{"compound": "Ca2MgPd3Sb4", "space_group": "P-4m2", "method": "DFT-r2SCAN", "mean Bader basin volume V_Bader of Ca [Å3]": 15.3, "mean Bader basin volume V_Bader of Mg [Å3]": 6.5, "mean Bader basin volume V_Bader of Pd [Å3]": 24.3, "mean Bader basin volume V_Bader of Sb [Å3]": 30.4}
{"compound": "NH4OsCl6", "space_group": "P-1", "method": "r²SCAN+rVV10", "mean Bader basin volume V_Bader of N [Å3]": 14.8, "mean Bader basin volume V_Bader of H [Å3]": 3.0, "mean Bader basin volume V_Bader of Os [Å3]": 12.9, "mean Bader basin volume V_Bader of Cl [Å3]": 27.1}
{"compound": "SrMgGe2O6", "space_group": "C2/c", "method": "DFT-r2SCAN", "mean Bader basin volume V_Bader of Sr [Å3]": 16.1, "mean Bader basin volume V_Bader of Mg [Å3]": 4.7, "mean Bader basin volume V_Bader of Ge [Å3]": 7.8, "mean Bader basin volume V_Bader of O [Å3]": 14.8}
{"compound": "NaNpPo2", "space_group": "R-3m", "method": "r²SCAN+rVV10", "mean Bader basin volume V_Bader of Na [Å3]": 10.4, "mean Bader basin volume V_Bader of Np [Å3]": 25.1, "mean Bader basin volume V_Bader of Po [Å3]": 52.1}
{"compound": "Ba2MgMo4O10(SeO3)4", "space_group": "P1", "method": "r²SCAN+U", "mean Bader basin volume V_Bader of Ba [Å3]": 25.8, "mean Bader basin volume V_Bader of Mg [Å3]": 5.1, "mean Bader basin volume V_Bader of Mo [Å3]": 9.7, "mean Bader basin volume V_Bader of Se [Å3]": 15.3, "mean Bader basin volume V_Bader of O [Å3]": 15.5}
{"compound": "NaLiCu2O4", "space_group": "Cm", "method": "DFT-r2SCAN", "mean Bader basin volume V_Bader of Na [Å3]": 7.7, "mean Bader basin volume V_Bader of Li [Å3]": 3.1, "mean Bader basin volume V_Bader of Cu [Å3]": 10.4, "mean Bader basin volume V_Bader of O [Å3]": 14.5}
{"compound": "Ag2MnBr6", "space_group": "Pnnm", "method": "r²SCAN+U+rVV10", "mean Bader basin volume V_Bader of Ag [Å3]": 17.6, "mean Bader basin volume V_Bader of Mn [Å3]": 11.6, "mean Bader basin volume V_Bader of Br [Å3]": 32.0}
{"compound": "La3NbO4Se2F2", "space_group": "Pnma", "method": "DFT-r2SCAN", "mean Bader basin volume V_Bader of La [Å3]": 18.6, "mean Bader basin volume V_Bader of Nb [Å3]": 9.6, "mean Bader basin volume V_Bader of O [Å3]": 13.5, "mean Bader basin volume V_Bader of Se [Å3]": 31.4, "mean Bader basin volume V_Bader of F [Å3]": 12.1}